Simulation summary

Calculations on holes in Rb2TeI6 [Fm-3m] with r2SCAN + SOC (remark: The undoped crystal's own electrons and holes change the coefficient by 10 μV/K or more up to 10¹⁸ per cm³ at 900 K, and the second set's often at heavier doping and lower temperature too. Those values hang on the gap, and on giving electrons and holes the same relaxation time. r2SCAN usually makes a gap too narrow. HSE06 gives these bands a gap of 1.51 eV) yield a Seebeck coefficient at 300 K and a carrier concentration of 1e+18 cm⁻³ of 640 μV/K, a Seebeck coefficient at 300 K and a carrier concentration of 1e+19 cm⁻³ of 442 μV/K, a Seebeck coefficient at 300 K and a carrier concentration of 1e+20 cm⁻³ of 250 μV/K and a Seebeck coefficient at 300 K and a carrier concentration of 1e+21 cm⁻³ of 92 μV/K.

Calculations on holes in rhombohedral MgZrO3 (magnesium zirconate) [R-3] with r2SCAN + SOC yield a Seebeck coefficient at 300 K and a carrier concentration of 1e+18 cm⁻³ of 817 μV/K, a Seebeck coefficient at 300 K and a carrier concentration of 1e+19 cm⁻³ of 618 μV/K, a Seebeck coefficient at 300 K and a carrier concentration of 1e+20 cm⁻³ of 420 μV/K and a Seebeck coefficient at 300 K and a carrier concentration of 1e+21 cm⁻³ of 222 μV/K.